Within r2SCAN, YAg2Si2 (yttrium silver silicide) (I4/mmm) is found to have a volume of the conventional unit cell of 183.7 Å³ and a number of formula units Z of 2.

Within PBE, Mn2Ta Laves phase is found to have a volume of the conventional unit cell of 158.6 Å³ and a number of formula units Z of 4.

Within PET-OMat-S (machine-learned potential), CaRu2P2 (I4/mmm) is found to have a volume of the conventional unit cell (Z = 2) of 163.3 Å³ and a volume per atom of 16.33 Å³.

Within r2SCAN, brannerite-type CdV2O6 (C2/m) is found to have a volume of the conventional unit cell of 214.4 Å³ and a number of formula units Z of 2.

Within r2SCAN, InLi3O2 (indium lithium oxide) (Cmme) is found to have a volume of the conventional unit cell of 336.3 Å³ and a number of formula units Z of 4.

Within r2SCAN+D4, Lu2OSI2 (P21/m) is found to have a volume of the conventional unit cell of 347.0 Å³, a number of atoms in the cell of 12 and a volume per atom of 28.92 Å³.

Within r2SCAN, Sr2In3N2 (I4/mmm) is found to have a volume of the conventional unit cell (14 atoms) of 339.4 Å³.

AuCu3Sn2Bi2 intermetallic (P3m1) was studied in r2SCAN, where its volume of the conventional unit cell (8 atoms) equals 168.6 Å³.

LuScTi2O7 (lutetium scandium titanium oxide) (C2/m) was studied in PBEsol, where its volume of the conventional unit cell (Z = 4) equals 594.9 Å³.

Y3ScAg2 intermetallic (P4/mmm) was studied in PET-OMat-S (machine-learned potential), where its volume of the conventional unit cell equals 153.8 Å³, its number of formula units Z equals 1 and its volume per atom equals 25.63 Å³.

aluminium orthovanadate (P63mc) was studied in PBE, where its volume of the conventional unit cell (Z = 2) equals 258.1 Å³.

Ti2Au3 (P4/nmm) was studied in PBEsol, where its volume of the conventional unit cell equals 164.5 Å³, its number of formula units Z equals 2 and its volume per atom equals 16.45 Å³.

Within PBEsol, potassium antimony hexafluoride (Fm-3m) is found to have a volume of the conventional unit cell (Z = 4) of 740.9 Å³.

Within r2SCAN+rVV10, Li2FeTe2 (Ibam) is found to have a volume of the conventional unit cell (Z = 4) of 450.8 Å³ and a volume per atom of 22.54 Å³.

Within rVV10, monoclinic Al13Fe4 is found to have a volume of the conventional unit cell (Z = 6) of 1472 Å³.

Ti2Ag2ZnF14 (titanium silver zinc fluoride) (C2/m) was studied in PBEsol, where its volume of the conventional unit cell equals 499.3 Å³ and its number of atoms in the cell equals 38.

Within PBEsol, MnFe2Pt4Ni5 (Pmmm) is found to have a volume of the conventional unit cell (Z = 1) of 149.3 Å³.

La4Ir2Ge (lanthanum iridium germanide) (I-42d) was studied in r2SCAN, where its volume of the conventional unit cell (28 atoms) equals 762.7 Å³ and its volume per atom equals 27.24 Å³.

Sr2CdO3 (strontium cadmium oxide) (Imm2) was studied in AM05, where its volume of the conventional unit cell (12 atoms) equals 189.2 Å³ and its volume per atom equals 15.77 Å³.

Within PBEsol, RuAsSe (P21) is found to have a volume of the conventional unit cell (12 atoms) of 208.3 Å³ and a volume per atom of 17.36 Å³.

PbSnCs2Br3Cl3 (Pmmm) was studied in MACE-MPA-0 (machine-learned potential), where its volume of the conventional unit cell equals 396.5 Å³ and its number of atoms in the cell equals 10.

Within rVV10, MoSnS4 (molybdenum tin sulfide) (P-6m2) is found to have a volume of the conventional unit cell of 124.4 Å³ and a number of atoms in the cell of 6.

Within r2SCAN+SOC, Zn3In intermetallic (I4/mmm) is found to have a volume of the conventional unit cell of 273.8 Å³ and a number of atoms in the cell of 16.

Within r2SCAN, Ga2Al5P6As (R3m) is found to have a volume of the conventional unit cell (hexagonal axes) of 871.4 Å³ and a number of formula units Z of 3.

ZnCd5S6 (P31m) was studied in PBE, where its volume of the conventional unit cell equals 300.2 Å³ and its number of atoms in the cell equals 12.

K2SrSn4 intermetallic (Cmcm) was studied in PBE, where its volume of the conventional unit cell equals 1285 Å³, its number of formula units Z equals 4 and its volume per atom equals 45.90 Å³.

Within r2SCAN, Mg2MnAu3Sb3 (magnesium manganese gold antimonide) (Imm2) is found to have a volume of the conventional unit cell of 404.1 Å³ and a number of formula units Z of 2.

LuAuO (lutetium gold oxide) (P4/nmm) was studied in r2SCAN, where its volume of the conventional unit cell equals 101.3 Å³, its number of atoms in the cell equals 6 and its volume per atom equals 16.88 Å³.

Within r2SCAN, YMgGa3 intermetallic (Cmcm) is found to have a volume of the conventional unit cell of 411.6 Å³ and a number of formula units Z of 4.

SrBi4Te4 (strontium bismuth telluride) (P-3m1) was studied in r2SCAN+rVV10, where its volume of the conventional unit cell (9 atoms) equals 319.2 Å³.

Within r2SCAN+rVV10, Sr4BiTe3 (strontium bismuth telluride) (Pm-3m) is found to have a volume of the conventional unit cell (Z = 1) of 300.0 Å³.

Within PET-OMat-S+D3(BJ) (machine-learned potential), HfSi2O6 (C222) is found to have a volume of the conventional unit cell of 306.1 Å³ and a number of atoms in the cell of 18.